DFT results

BaNi<sub>4</sub>Sb<sub>12</sub> [Im-3, #204] by r2SCAN => Fermi-level DOS including spin-orbit effects 0.68 per eV per atom
Y4Rh3Au [P4/mmm] by r2SCAN => Fermi-level DOS including spin-orbit effects 0.50 per eV per atom
Mg<sub>2</sub>Ir<sub>4</sub>AlSi<sub>3</sub> [P-4m2, #115] by r2SCAN => Fermi-level DOS including spin-orbit effects 0.28 per eV per atom, spin-orbit-corrected cohesive energy E<sub>coh</sub> 5.38 eV atom⁻¹
Ta<sub>3</sub>WMn<sub>4</sub> [Pmmm, #47] by r2SCAN => Fermi-level DOS including spin-orbit effects 0.31 per eV per atom, spin-orbit-corrected cohesive energy E<sub>coh</sub> 5.42 eV atom⁻¹